Computed values

Calculations on YTlNa2Cl6 [No. 148] with r2SCAN+rVV10 yield a volume of the unit cell (hexagonal axes) of 875.1 Å³ and a number of atoms in the cell of 30. Calculations on CuTaZrHf [No. 139] with r2SCAN+SOC yield a conventional cell volume (16 atoms) of 299.6 Å³. With DFT-PBE, we obtain for AlGaIn2P4 [No. 6] a cell volume V of 187.7 Å³ and a number of atoms in the cell of 8. With r2SCAN+rVV10, we obtain for HfTlRbBr6 [No. 163] a unit cell volume (18 atoms) of 678.4 Å³ and a volume per atom of 37.69 Å³. With r2SCAN+rVV10, we obtain for ZnCuRbSe2 [No. 67] a unit-cell volume (20 atoms) of 502.4 Å³. Calculations on ordered WS1.25Se0.75 [No. 156] with r2SCAN+D3(BJ) yield a unit cell volume (12 atoms) of 226.5 Å³. With PET-OMAD-S (machine-learned potential), we obtain for Ta6ZrC7 [No. 166] a volume of the unit cell (hexagonal axes, 42 atoms) of 468.4 Å³. With EAM (force field), we obtain for Pd2PtFe3 [No. 65] a unit-cell volume of 157.4 Å³, a number of formula units Z of 2 and a volume per atom of 13.12 Å³.